Q: What does HSE06 hybrid DFT give for a phosphorus-on-silicon substitution adjacent to a silicon vacancy in β-Si3N4 (remark: P_Si–v_Si(-5) may not be converged; P_Si–v_Si can rearrange into a lower defect)?
A: The metastable (-5/-4) level relative to the valence band maximum is 4.99 eV and the metastable (-5/-4) level's depth below the conduction band minimum is 0.79 eV.

Q: What does BLYP give for MgMnPt2 (P4/mmm, no. 123) (remark: not the ground state)?
A: The electronic density of states near the Fermi level (within about 0.4 eV) is 0.374 states/eV per atom, the spin polarization near the Fermi level is -1.75 % and the largest local spin magnetic moment μ_spin is 3.785 μ_B.

Task: estimate the r2SCAN meta-GGA result for Ca2MnGaS5 (Cmc21, no. 36).
Answer: effective mass of holes in the b direction 0.77 m₀, hole effective mass along a 1.9 m₀ and mh* along c 43 m₀

Task: estimate the r2SCAN+rVV10 result for Fm-3m Pt(111) on R-3m CaUO4(01-12).
Answer: shortest film–substrate distance 2.05 Å and interface dipole barrier 1.20 eV